| formula | space group | functional | result |
|---|---|---|---|
| MgCd₃Zn₂S₆ | P31m | HSE | unit-cell volume 277.6 Å³; number of formula units Z 1; volume per atom 23.13 Å³ |
| ZnMnCr4S8 | F-43m | r²SCAN | conventional cell volume (56 atoms) 1014 Å³ |
| Cs₂KZrOH₅ | I4mm | r²SCAN | unit-cell volume 414.0 Å³; number of formula units Z 2 |
| W₅CrIr₆ | Immm | r²SCAN | volume of the unit cell (Z = 2) 351.8 Å³ |